Simulation summary

Formula; Space group; Case; Functional; Energy of a vacancy of O with the RPA's correction [eV]
Nb1 O5 Sb1; #2; neutral O vacancy (VO); r2SCAN with the RPA's correction; 2.87